{"compound": "B31 Mn1 N32", "space_group": "P-43m, No. 215", "method": "DFT (r2SCAN)", "volume of the unit cell (64 atoms) [Å³]": 386.6}
{"compound": "Ga3 In1 O6", "space_group": "Cm, No. 8", "method": "r²SCAN+rVV10", "volume of the unit cell [Å³]": 228.2, "number of formula units Z": 2, "volume per atom [Å³]": 11.41}
{"compound": "Al3 As4 In2 P1", "space_group": "Cm, No. 8", "method": "DFT (r2SCAN)", "volume of the unit cell (20 atoms) [Å³]": 487.6}
{"compound": "Co1 Fe1 O8 W2", "space_group": "P2, No. 3", "method": "DFT (PBE)", "volume of the unit cell [Å³]": 134.1, "number of atoms in the cell": 12}
{"compound": "Ge2 Rh2 U1", "space_group": "Fmmm, No. 69", "method": "DFT (PBEsol)", "volume of the unit cell (Z = 4) [Å³]": 336.5}
{"compound": "Al1 As1 Ca3 O3", "space_group": "P63/mmc, No. 194", "method": "r²SCAN+D4", "volume of the unit cell [Å³]": 311.2, "number of atoms in the cell": 16, "volume per atom [Å³]": 19.45}
{"compound": "Ti4O", "space_group": "Pm-3m", "method": "DFT (r2SCAN)", "volume of the unit cell [Å³]": 71.33, "number of formula units Z": 1}
{"compound": "ordered In0.5Al0.5As", "space_group": "R3m, No. 160", "method": "hybrid DFT (HSE06)", "volume of the unit cell (hexagonal axes, 12 atoms) [Å³]": 306.8}
{"compound": "Be2 Pt1", "space_group": "I4/mmm, No. 139", "method": "DFT (r2SCAN)", "volume of the unit cell (Z = 2) [Å³]": 62.46}
{"compound": "Co1 Ir2 Si2", "space_group": "P-3m1, No. 164", "method": "DFT (PBEsol)", "volume of the unit cell (Z = 1) [Å³]": 65.40}
{"compound": "B2 O3 Pb1 S3 Zr1", "space_group": "P1, No. 1", "method": "MACE-MPA-0 (machine-learned potential)", "volume of the unit cell (Z = 1) [Å³]": 171.0}
{"compound": "Mn3 V1 Zr2", "space_group": "P63/mmc, No. 194", "method": "DFT (r2SCAN)", "volume of the unit cell [Å³]": 198.7, "number of formula units Z": 2, "volume per atom [Å³]": 16.56}